Simulation summary

Mo6Co7 in R-3m, at 4.5 GPa by PBEsol => mean density of states in a window of roughly ±0.4 eV centred on E<sub>F</sub> 1.160 states/eV per atom, spin polarization near the Fermi level -4.82 %, maximum site-projected spin moment 0.924 μB